Within r2SCAN+SOC, HfAu4Zn3 (P4/mmm) is found to have a cell volume of 132.6 Å³, a number of atoms in the cell of 8 and a volume per atom of 16.58 Å³.
Within r2SCAN+U, CrReO4 (C2/m) is found to have a cell volume (Z = 4) of 246.7 Å³.
Within DFT (PBEsol), rutile tungsten dioxide is found to have a cell volume of 65.85 Å³, a number of formula units Z of 2 and a volume per atom of 10.98 Å³.
calcium ruthenium trioxide (CaRuO3) (I4/mcm) was studied in DFT (PBEsol), where its cell volume (20 atoms) equals 225.6 Å³.